{"formula": "FeGe(BO3)2", "sg": "P-1", "xc": "r²SCAN+U", "average Bader charge of Fe [e]": 1.55, "average Bader charge of Ge [e]": 2.61, "average Bader charge of B [e]": 2.43, "average Bader charge of O [e]": -1.50}
{"formula": "Hf2ZrTiO8", "sg": "Cmm2", "case": "(001)-plane biaxial strain: +2.4%, cell clamped out of plane", "xc": "r²SCAN", "lowest zone-center optical phonon frequency (negative if imaginary) [cm⁻¹]": -46.18, "mean electronic dielectric constant ε∞": 5.008, "direction-averaged n(0)": 2.238}
{"formula": "AgAlSiTe4", "sg": "I-4", "xc": "HSE", "calculated energy gap [eV]": 1.91}
{"formula": "amorphous Co40B34Fe26", "xc": "r²SCAN", "remark": "a learned potential made the glass", "density ρ [g/cm3]": 7.569, "average CN": 11.88, "mean bond length [angstrom]": 2.351, "formation energy per atom [eV per atom]": -0.043}
{"formula": "C4H10N2O10Zn", "sg": "C2/c", "xc": "r²SCAN+rVV10", "elastic constant C11 [GPa]": 46.3, "elastic constant C12 [GPa]": 28.9, "elastic constant C13 [GPa]": 22.8, "elastic constant C22 [GPa]": 31.6, "elastic constant C23 [GPa]": 30.8, "elastic constant C33 [GPa]": 41.7}
{"formula": "D022 VNi3", "sg": "I4/mmm", "xc": "r²SCAN", "average Bader charge of V [e]": 1.16, "average Bader charge of Ni [e]": -0.39}
{"formula": "KLi2CeCl6", "sg": "R3", "xc": "HSE", "calculated energy gap [eV]": 4.85}
{"formula": "EuPd2P2", "sg": "I4/mmm", "xc": "r²SCAN", "L* value": 73, "CIELAB a*": -2, "CIELAB b* (+ yellow, − blue)": 7, "CIELAB chroma": 7}
{"formula": "Mg3Y3CuGe2", "sg": "P-62m", "case": "neutral H at an interstitial site, 27-atom cell, chemical potentials of the pure elements", "xc": "LDA", "remark": "doubtful: it includes the strain energy of another functional's geometry", "formation energy [eV]": -0.50}
{"formula": "CsNpAgS3", "sg": "Cmcm", "case": "+1.2% equibiaxial strain in (001)", "xc": "r²SCAN", "magnetic moment [μ_B/atom]": 0.50}
{"formula": "TaVSi6C8", "sg": "Pm", "case": "under uniaxial strain of -1.5% in the [100] direction", "xc": "GGA-PBEsol", "optical reflectance for 589 nm light [%]": 31.16, "refractive index n (λ = 589 nm)": 3.374, "absorption index k at 589 nm": 0.688, "refractive index n (λ = 193 nm)": 3.083, "absorption index k at 193 nm": 1.688}
{"formula": "Y5GeTe4 (001)", "sg": "I4/m", "case": "6.0 Å slab", "xc": "GGA-PBEsol", "surface energy γ [J/m²]": 0.50}